IrY2O6 (No. 14) by DFT-r2SCAN → spacing between the uppermost valence band and the next one of like spin 0.12 eV
Rb2TeS2 (Cmc21), +3% biaxial strain in the (001) plane, other dimensions held by DFT-HSE06 → theoretical energy band gap 1.96 eV
alpha-O, at a pressure of 4.5 GPa by mTASK → net magnetization 1.00 μB/atom
Rh6Zr5Mg (No. 71) by DFT-r2SCAN → L* (CIELAB colour) 70, a* value 3, CIE 1976 b* coordinate 0.00, C* 3
HfZnO3 (No. 148) by DFT (LDA) → volume per atom 11.0 Å³ per atom
Fm-3m Ir (100) on a P4/nmm WO3 (001) substrate by r2SCAN+rVV10 → shortest distance across the interface 2.04 Å, interface dipole Δ -0.591 eV
hexagonal La2O3 (P-3m1), Co on La's site by DFT-HSE06 → zero-phonon line for electron capture in charge state 0 3.25 eV, relaxation energy for electron capture in charge state 0 1.23 eV, mean phonon energy ħω for electron capture at q = 0 69 meV, lower bound on the HR factor for electron capture at charge 0 17.7, classical energy barrier to non-radiative electron capture by the defect in charge state 0 0.84 eV, photoluminescence peak energy for radiative recombination of a conduction-band electron with the defect in charge state 0 2.03 eV
SnCr3Na3S8 (No. 166) by DFT-r2SCAN → spacing between the uppermost valence band and the next one of like spin 0.00 eV
Sr3Pt4Sb4 (Immm) by r2SCAN+rVV10 → total DOS at the Fermi energy calculated with SOC 0.33 per eV per atom
Ti2CoS4 (No. 227) by DFT-r2SCAN → Co magnetic moment 2.10 μB, Ti magnetic moment -0.61 μB, S magnetic moment 0.06 μB
Au2In2BiSb (P-4m2), +2% biaxial strain in the (001) plane by DFT-r2SCAN → lowest zone-center optical phonon frequency (negative if imaginary) 36.84 cm^-1
Pd2O3 (No. 65) by DFT-r2SCAN → electronic DOS at the Fermi energy 0.30 per eV per atom
K2H2Se (No. 15) by MACE-MPA-0 (machine-learned potential) (remark: without LO-TO splitting) → highest-frequency Γ mode without LO–TO splitting 4267 cm^-1
Sr12Co10O27 (P1) by r2SCAN+U → effective mass of holes in a direction inclined at 23° to [1−11] 15 m_0, valence-band hole effective mass at an angle of 13° to c 40 m_0
CaCoGe2 (Cmcm) by DFT-r2SCAN → modulus of rigidity (G) 44.5 GPa, Young's modulus of elasticity 112 GPa, Poisson ratio 0.26, theoretical density 5.78 g/cm3, bulk modulus (K) 73.2 GPa, universal anisotropy factor A_U 0.85
Fr2SeI4 (I4/mmm) by r2SCAN+rVV10 → nearest-neighbour Se–I distance 2.83 Å, nearest-neighbour Fr–I distance 3.94 Å